Crystal & Symmetry & Theory & Result \\
\hline
AlPd$_{2}$Ba$_{2}$ & R$\bar{3}$m & r²SCAN+rVV10 & unit cell volume (hexagonal axes, Z = 3) 477.9 Å³ \\
CrB-type niobium monoboride & - & HSEsol & unit cell volume (8 atoms) 88.88 Å³ \\
Sc$_{3}$CaGe$_{4}$ & Pmm2 & r²SCAN & unit cell volume (8 atoms) 162.6 Å³; volume per atom 20.32 Å³ \\
FeCo2Pt & P4/mmm & GGA-PBEsol & unit cell volume 47.67 Å³; number of atoms in the cell 4; volume per atom 11.92 Å³ \\
PdLiP & F$\bar{4}$3m & rMS-RPBEl & unit cell volume 178.7 Å³; number of formula units Z 4 \\
clinopyroxene InNaGe$_{2}$O$_{6}$ & - & r²SCAN & unit cell volume (40 atoms) 498.0 Å³; volume per atom 12.45 Å³ \\
FeLaS$_{3}$ & Pm$\bar{3}$m & PET-OMat-S (machine-learned potential) & unit cell volume (5 atoms) 95.11 Å³ \\
Al$_{2}$CuSe$_{4}$ & I$\bar{4}$2m & AM05 & unit cell volume 322.3 Å³; number of formula units Z 2 \\
NiMgGe$_{2}$ & Cmcm & MACE-MPA-0 (machine-learned potential) & unit cell volume 274.3 Å³; number of formula units Z 4 \\
AlMo$_{2}$C & R$\bar{3}$m & r²SCAN+SOC & unit cell volume (hexagonal axes, 12 atoms) 160.4 Å³ \\
SnSi$_{9}$ & Imm2 & GGA-PBEsol & unit cell volume 424.5 Å³; number of formula units Z 2 \\
Sr3InO & Pm-3m & HSE & unit cell volume 141.8 Å³; number of atoms in the cell 5 \\